- PbSi7C8 [P-4m2]: DFT-PBEsol electron band mass 0.33 m_e
- Lu2C3N6 [C2/m]: DFT-r2SCAN electron band mass 0.76 m_e
- FeSi2 [Cmce], at 6 GPa: OFR2 electron band mass 5.60 m_e
- K2B12F12·2H2O [P21/c]: DFT-r2SCAN electron band mass 0.76 m_e
- PbHg2S3 [Cc]: DFT (LDA) electron band mass 0.29 m_e
- Y4C3 [I-43d], at 3 gigapascals: DFT-PBEsol (remark: doubtful: the gap is so narrow that the bands may be inverted) electron band mass 0.07 m_e
- NaGd3Ti2Sb2O14 [C2/m]: DFT-r2SCAN electron band mass 2.30 m_e
- C13H11NO5 [P-1]: r2SCAN+rVV10 electron band mass 7.20 m_e
- ordered Al0.8In0.2P0.4Sb0.6 [Imm2], -0.75% strain applied along the [001] axis: DFT-PBEsol electron band mass 0.39 m_e
- C16H13Cl2FN2OS [P-1]: r2SCAN+rVV10 electron band mass 23.00 m_e
- KTl3U2S6 [C2/m]: r2SCAN+rVV10 electron band mass 30.00 m_e
- Pu(BH4)3 [Fm-3c]: DFT-r2SCAN electron band mass 25.00 m_e
- CsCl-type SrTe: r2SCAN+rVV10 electron band mass 0.38 m_e
- C13H21Cl2FN2Pd [P-1]: r2SCAN+rVV10 electron band mass 7.80 m_e
- MgCdHgS3 [Cm]: DFT-r2SCAN electron band mass 0.18 m_e
- TlTaSBr4 [C2]: r2SCAN+rVV10 electron band mass 1.50 m_e
- AuRuF6 [R-3]: DFT-r2SCAN electron band mass 2.50 m_e
- MgCu2SiSSe3 [Cm]: MS2 electron band mass 0.18 m_e
- RbK2GdCr2O8 [C2]: r2SCAN+U electron band mass 8.40 m_e
- Ba2PoF8 [Imm2]: DFT-r2SCAN electron band mass 2.80 m_e
- ZrMo2O8 [C2/m], -1.6% strain applied along the [001] axis: r2SCAN+D3(BJ) electron band mass 1.00 m_e
- ordered Mg0.4Cd0.2Zn0.4Se [I-4m2], +3.6% strain applied along the [100] axis: DFT-PBEsol electron band mass 0.12 m_e
- ordered In0.5Ga0.25Al0.25N [Imm2], under biaxial strain of +2% in the (001) plane, other dimensions fixed: PBEsol+D3 electron band mass 0.11 m_e
- Zr2SnPtS8 [P3m1]: rVV10 electron band mass 0.59 m_e